First-principles data

KNa2Zn3Sb3 (space group P-6m2) by HSEsol => cell volume V (Z = 1) 254.3 Å³